First-principles data

According to DFT-r2SCAN, As4Ni2Pd2Ti2Zr in Pm, No. 6 has a unit cell volume (11 atoms) of 177.5 Å³.